Simulation summary

MgFe2TaO6 (space group R3, rhombohedral) / DFT-HSE06 (remark: not the ground state) / maximum local spin moment: 4.178 Bohr magnetons
cubic BaTe(100)/cubic Sc2O3(100) heterointerface / r2SCAN+rVV10 with HSE06 band edges / band offset VBM(BaTe) − VBM(Sc2O3): 2.40 eV / band offset CBM(BaTe) − CBM(Sc2O3): -1.24 eV
HfFePtAl (space group F-43m, cubic) / DFT-PBEsol / average DOS within approximately ±0.4 eV of the Fermi level: 0.497 states/eV per atom / spin polarisation near the Fermi level: 43.28 % / maximum local spin moment: 1.088 Bohr magnetons
Rb4LuSbCl12 (space group P4/mmm, tetragonal) / r2SCAN+rVV10 / NN Sb–Cl separation: 2.38 Å / NN Lu–Cl separation: 2.56 Å / NN Rb–Cl separation: 3.39 Å
Ca2GeSe4 (space group Ama2, orthorhombic) / r2SCAN+rVV10 / convex hull distance ΔE_hull: 36 meV/atom / cohesive energy Ec: 4.18 eV per atom / density: 4.27 g/cm³
BaAu4Sn (space group C2/m, monoclinic) / DFT-r2SCAN / bare Drude plasma energy: 3.40 eV / minimum unscreened plasma energy over polarizations: 3.11 eV / position of the lowest plasmon resonance: 9.61 eV / localised surface plasmon Q factor (−ε1/ε2) for 633 nm light: 0.52 / solar absorptance αs (opaque): 38 % / visible light transmission (VLT) through a 10 nm film: 31 %
beryllium oxide (space group P6_3/m, hexagonal) / DFT-r2SCAN / hydrostatic pressure coefficient of the energy gap: 30.7 meV/GPa / computed band gap volume deformation potential: -5.53 eV / computed logarithmic volume derivative of the minimum direct bandgap: -6.18 eV / bulk modulus of elasticity: 180 GPa [measured: BeO (hexagonal, P63mc): bulk modulus 224.4 GPa (from single-crystal elastic constants)]
amorphous Si-Ca-O-N (cation ratio Si:Ca = 79:21, N/(N+O) = 0.32) / DFT-r2SCAN (remark: a learned potential made the glass) / εs: 7.659
α-ZrPt / DFT-r2SCAN / principal component of the electric field gradient at the zirconium site: -1.13 ×10²¹ V/m² / quadrupole asymmetry parameter for zirconium: 0.96 / absolute value of eQV_zz/h at the zirconium nucleus: 4.79 MHz / highest zero-field quadrupole resonance frequency of the Zr nuclei: 1.27 MHz
EuIr2Ge2 (space group I4/mmm) / DFT-r2SCAN / average interband dielectric loss factor ε″ over the 800–2500 nm band: 24
BaAuAl2Ge (space group I4mm, tetragonal) / DFT-r2SCAN / PDOS(EF) of barium 5d orbitals per eV per atom of Ba: 0.37 / PDOS(EF) of gold 5d orbitals per eV per atom of Au: 0.068 / PDOS(EF) of aluminum 3p orbitals per eV per atom of Al: 0.27 / PDOS(EF) of germanium 4s orbitals per eV per atom of Ge: 0.014 / PDOS(EF) of germanium 4p orbitals per eV per atom of Ge: 0.17
barium calcium tungstate (space group I4/m, tetragonal) / DFT-r2SCAN / elastic stiffness c33: 237.7 GPa / elastic stiffness c44: 34.79 GPa / Voigt-Reuss-Hill Poisson ratio ν_VRH: 0.309 / polycrystalline longitudinal sound velocity: 5.447 km/s / transverse sound velocity vt of the polycrystalline aggregate: 2.864 km/s / Debye temperature (elastic): 387.4 K